DFT results

YSc$_{2}$N (space group R-3m) | DFT (r2SCAN) | highest NQR line (N) 0.035 MHz
filled skutterudite LaFe$_{4}$Sb$_{12}$ | DFT (r2SCAN) | highest NQR line (Sb) 68.5 MHz
Ra2ScPaO6 (space group Fm-3m) | DFT (r2SCAN) | highest NQR line (O) 0.155 MHz
Rb$_{2}$CaGeBr$_{6}$ (space group Fm-3m) | r²SCAN+rVV10 | highest NQR line (Br) 62.1 MHz